{"formula": "CdFeRh4Al2", "sg": "P4/mmm, #123", "xc": "DFT (PBEsol)", "remark": "without LO-TO splitting", "highest optical phonon frequency at Γ [cm⁻¹]": 334}
{"formula": "AgNbS3", "sg": "Cmcm, #63", "xc": "r2SCAN + SOC", "remark": "The undoped crystal's own electrons and holes change the coefficient by 10 μV/K or more up to 10¹⁹ per cm³ at 300 K, up to 10²⁰ at 600 K and up to 10²⁰ at 900 K, and the second set's often at heavier doping and lower temperature too. Those values hang on the overlap, and on giving electrons and holes the same relaxation time. r2SCAN can close a real gap. HSE06 gives these bands a gap of 0.29 eV", "thermopower S (undoped, c direction, 300 K) [μV/K]": 37, "thermopower S (undoped, c direction, 600 K) [μV/K]": 45, "thermopower S (undoped, c direction, 900 K) [μV/K]": 50}
{"formula": "SrRhAlSi2", "sg": "I-4m2, #119", "xc": "r2SCAN meta-GGA", "stiffness coefficient c11 [GPa]": 173, "stiffness coefficient c12 [GPa]": 64.7, "stiffness coefficient c13 [GPa]": 64.2, "stiffness coefficient c33 [GPa]": 177, "stiffness coefficient c44 [GPa]": 77.1, "stiffness coefficient c66 [GPa]": 53.1}
{"formula": "SrY2Si3O10", "sg": "P-1, #2", "case": "vacant oxygen site, Wyckoff position 2i (0.03, 0.71, 0.04)", "xc": "r2SCAN with HSE06 band edges", "transition level ε(0/2+) measured from the VBM [eV]": 3.26, "transition level ε(0/2+) measured down from the CBM [eV]": 3.56, "transition level ε(-/0) measured from the VBM [eV]": 6.49, "transition level ε(-/0) measured down from the CBM [eV]": 0.32}